First-principles data

With r2SCAN+rVV10, we obtain for Ra2NBr (space group R-3m) a cell volume (hexagonal axes, Z = 3) of 378.1 Å³.
With r2SCAN+U, we obtain for Tl₂NiMnCl₆ (space group P4/mbm) a cell volume (Z = 2) of 478.4 Å³.